- rhombohedral perovskite LaAlO₃, vacancy-calcium pair (V_Al–Ca_La): HSE06 (remark: the host may rearrange around Ca_La–v_Al(0); a level of Ca_La–v_Al may be missing) total magnetisation (charge state 0) 0 μ_B
- beta-Ga₂O₃, lithium interstitial (Liᵢ): HSE06 total magnetisation (charge state +1) 0 μ_B
- low quartz (SiO₂), zirconium-carbon pair (Zr_Si–C_O): HSE06 (remark: C_O–Zr_Si(+4) has rearranged away from the named sites; C_O–Zr_Si(+4) may not be converged; the host may rearrange around C_O–Zr_Si(+4); a lower state of C_O–Zr_Si(+4) may be missing) total magnetisation (charge state +4) 0 μ_B
- diamond-cubic Ge (space group No. 227), hydrogen-boron pair (Hᵢ–B_Ge): HSE06 total magnetisation (charge state 0) 0 μ_B
- ordered Hf₀.₅Zr₀.₅O₂ (space group No. 7), oxygen–hafnium divacancy (V_O–V_Hf), ordered alloy phase: HSE06 (remark: v_Hf–v_O(-4) may not be converged) total magnetisation (charge state -4) 0 μ_B
- 2H-AlN, scandium-calcium pair (Sc_Al–Ca_Al): HSE06 total magnetisation (charge state +1) 2 μ_B, total magnetisation (charge state 0) 1 μ_B, total magnetisation (charge state -1) 0 μ_B